## ordered NaIn₀.₅Al₀.₅Sn₂ (space group C2)
r²SCAN results
cell volume per atom: 28.8 Å3/atom

## MgZn₂O₃ (space group P3̄m1), (0001) biaxial strain, ε = -0.8%
WC results
cell volume per atom: 9.5 Å3/atom

## CaMgB12 (space group P4/mmm)
r²SCAN results
cell volume per atom: 10.0 Å3/atom

## YGa₃ (space group Pm3̄m)
PET-OMAD-S (machine-learned potential) results
cell volume per atom: 18.6 Å3/atom

## C2H4S2 (space group Pna21)
PET-OMAD-S+D3(BJ) (machine-learned potential) results
remark: doubtful: it relaxed to a cell whose proportions differ from the given one's by over 8%
cell volume per atom: 12.4 Å3/atom

## Pd8P2S (space group C2/m)
r²SCAN results
cell volume per atom: 14.8 Å3/atom

## In8As7Sb (space group R3), +3% uniaxial strain along [11-20]
GGA-PBEsol results
cell volume per atom: 26.6 Å3/atom

## ordered NbSI₀.₅Br₀.₅ (space group Imm2)
r2SCAN+rVV10 results
cell volume per atom: 23.9 Å3/atom

## TmHO (space group P4̄3m)
r²SCAN results
cell volume per atom: 12.1 Å3/atom

## CsYIn₂Cl₆ (space group R3)
r2SCAN+rVV10 results
cell volume per atom: 32.9 Å3/atom

## InGa₂N₂Sb (space group Imm2)
GGA-PBEsol results
cell volume per atom: 18.4 Å3/atom

## ordered In₀.₇₅Ga₀.₂₅P (space group I4̄2m)
r²SCAN results
cell volume per atom: 24.2 Å3/atom